| Crystal | Space group | Method | Result |
|---|---|---|---|
| Ti3VRh2 | P4/mmm | DFT (r2SCAN) | d ln M/d ln V 3.20; K 174 GPa |
| monoclinic CdF4 | C2/m | r2SCAN+rVV10 | average QTAIM atomic volume of Cd 14.7 Å³; average QTAIM atomic volume of F 12.7 Å³ |
| orthorhombic FeHf2F11 | Ibam | r2SCAN+U | formation energy -3.6 eV/atom |
| Ca2Mn9O13 | P-1 | r2SCAN+U | C11 225 GPa; C12 88.4 GPa; C13 84.6 GPa; C22 240 GPa; C23 104 GPa; C33 187 GPa |